DFT results

## Cr-Co compound Cr8Co (space group C2/m)
PET-OMat-S (machine-learned potential) results
unit cell volume: 206.8 Å³
number of atoms in the cell: 18
volume per atom: 11.49 Å³

## BaIrGeO6 (space group P312)
HSE06 results
remark: not the ground state
unit cell volume: 130.5 Å³
number of atoms in the cell: 9
volume per atom: 14.50 Å³

## SnC (space group P63mc)
PET-OMAD-S (machine-learned potential) results
unit cell volume (Z = 6): 191.3 Å³

## BaSrZrNbO6 (space group F-43m)
PBEsol results
unit cell volume: 551.8 Å³
number of formula units Z: 4

## In2Al2N3P (space group Cm)
PBEsol results
unit cell volume: 240.5 Å³
number of formula units Z: 2

## ZnBeGe2N4 (space group P-42m)
r²SCAN+rVV10 results
unit cell volume (8 atoms): 81.28 Å³

## Hf6ScGaN (hafnium scandium gallium nitride) (space group F-43m)
PET-OMat-S (machine-learned potential) results
unit cell volume (36 atoms): 701.5 Å³

## Al3As2Bi (space group P3m1)
LDA results
unit cell volume (Z = 1): 150.2 Å³

## hexagonal close-packed Pb
PET-MAD-S 1.6 (machine-learned potential) results
unit cell volume (2 atoms): 62.62 Å³
volume per atom: 31.31 Å³

## Na2ZnS2 (sodium zinc sulfide) (space group Ibam)
HSEsol results
unit cell volume: 412.4 Å³
number of formula units Z: 4

## Ba3SrCo2O9 (barium strontium cobalt oxide) (space group P-3m1)
r2SCAN results
unit cell volume (15 atoms): 216.4 Å³

## PbTiO2S (space group P4mm)
PW91 results
unit cell volume: 85.40 Å³
number of formula units Z: 1

## Nb-Pt compound Nb13Pt3 (space group Fm-3)
r2SCAN results
unit cell volume (Z = 4): 1124 Å³
volume per atom: 17.56 Å³

## Tl2NpPuSe4 (thallium neptunium plutonium selenide) (space group P2/m)
r²SCAN+rVV10 results
unit cell volume: 239.7 Å³
number of formula units Z: 1
volume per atom: 29.96 Å³

## Zr-Ti compound ZrTi5 (space group Cmmm)
r2SCAN results
unit cell volume: 218.7 Å³
number of atoms in the cell: 12

## Pd-Ni-Sn-In compound PdNi2SnIn6 (space group Pm)
r2SCAN results
unit cell volume: 211.3 Å³
number of atoms in the cell: 10